Calculated properties

AgAu4Zn4 (I4/m) / DFT-r2SCAN / interband ε_2 averaged over 800–2500 nm: 42
orthorhombic Mg2NiIrGe2 (Ibam, #72) / DFT-r2SCAN / interband ε_2 averaged over 800–2500 nm: 28